HSE06 run on 4H-SiC(000-1)/TiC(111) heterointerface with As atoms occupying Si sites, 3.05×10¹⁴ cm⁻² (remark: a nearly equal site gives another shift; the reference site may not be converged; an idealized interface; the same calculation in r2SCAN failed its lab check on Si and Ge) finished: dopant segregation energy, 4H-SiC bulk to interface = -0.12 eV
HSE06 run on interfacial Sc impurity occupying the Al, Ga or In site in the In0.5Al0.5P-on-In0.5Ga0.5P(001) heterostructure, 1.55×10¹⁴ cm⁻² finished: energy to transfer the dopant from the In0.5Ga0.5P interior to the interface = -0.02 eV, energy to transfer the dopant from the In0.5Al0.5P interior to the interface = -0.03 eV, site-energy difference ΔE (In0.5Al0.5P interior − In0.5Ga0.5P interior) = 0.01 eV, change in the band offsets of In0.5Al0.5P relative to In0.5Ga0.5P = 0.01 eV
r2SCAN run on P substituting for Si at the TiSi(111)/Si(001) interface, 0.56×10¹⁴ cm⁻² (remark: the reference site may not be converged; an idealized interface; this method failed its lab check) finished: dopant segregation energy (interface minus Si bulk) = -1.16 eV, energy to transfer the dopant from the TiSi interior to the interface = -0.36 eV